BaFeB2O6 in P-1 by r²SCAN+U -> linear pressure coefficient of Eg 5.2 meV/GPa, theoretical volume deformation potential of the band gap aV -0.46 eV, theoretical derivative of the smallest direct gap with respect to ln V -1.05 eV, d ln M/d ln V 0.55, bulk modulus 88.3 GPa
VTi2Te6 in C2/m by r²SCAN+rVV10 -> Vzz at the Ti nucleus -2.80 ×10²¹ V/m², η of the EFG at Ti 0.17, Ti quadrupolar coupling constant CQ (absolute value) 16.7 MHz, highest Ti NQR frequency 3.58 MHz, Vzz at the V nucleus -3.79 ×10²¹ V/m², η of the EFG at V 0.89
MgSiPAs in I2_12_12_1 by PET-MAD-S 1.6 (machine-learned potential) -> E_f -0.46 eV per atom
AuCrSe4 in P2/m by r2SCAN meta-GGA -> hull distance 0.0 meV per atom, E_coh 3.25 eV per atom, density ρ 6.89 g/cm^3, formation energy with SOC -0.413 eV per atom
GeS in P3m1, at 600 K by r²SCAN+rVV10 -> κL along a 6.2 W/mK, lattice thermal conductivity along [010] 6.2 W/mK, lattice part of the thermal conductivity along c 1.3 W/mK
Cu9PdNi2 in P4/mmm by r2SCAN meta-GGA -> Im ε_inter at ħω = 0.5 eV 22, Im ε_inter at ħω = 0.75 eV 38, Im ε_inter at ħω = 1 eV 36, Im ε_inter at ħω = 1.25 eV 29, Im ε_inter at ħω = 1.5 eV 23, Im ε_inter at ħω = 2 eV 17
CoRhMo2 in Pmmm by DFT (PBEsol) -> lowest optical-branch frequency at the BZ center (negative for an imaginary mode) 123.5 cm-1
TiTa5Re4 in P4/mmm, spin-orbit: if heavy by the Boltzmann equation for a metal (on r²SCAN's electron-phonon coupling, with PBEsol's spin-orbit correction) -> phonon-limited electrical resistivity at room temperature (r2SCAN, including any spin-orbit correction) 8.04 μΩ·cm, phonon-limited electrical resistivity at room temperature in the lowest-resistivity direction 6.11 μΩ·cm, ρ_max/ρ_min over crystal directions 3.60, conduction-electron mean free path at room temperature calculated with r2SCAN plus any correction for spin-orbit interaction 20.3 nm, electron transport relaxation time τtr at room temperature (Drude model, r2SCAN, incl. any SOC correction) 28.3 fs, ρ(300 K) for 8 nm × 8 nm wire (r2SCAN, SOC-corrected where applicable) 20.0 μΩ·cm
CuCdOS in P4/nmm, +0.75% (100) biaxial strain by DFT (PBEsol) -> lowest optical-branch frequency at the BZ center (negative for an imaginary mode) 25.49 cm-1
ordered Hf0.75Zr0.25S2 in R-3m, Nb-for-Zr substitution (Nb_{Zr}) by HSE06 hybrid DFT -> donor level (+1/0) above Ev 1.03 eV, donor ionization energy (+1/0) 0.67 eV, acceptor ionization energy (0/−1) 1.58 eV, acceptor level (0/−1) below Ec 0.12 eV
HgCu in P-6m2 by sX-LDA (remark: doubtful) -> Fermi velocity averaged over the Fermi surface 14.59 10⁵ m/s
PdCd2Na3O6 in C2/m by r2SCAN meta-GGA -> saturation magnetization 0.080 T, spin polarization P at the Fermi energy -99 %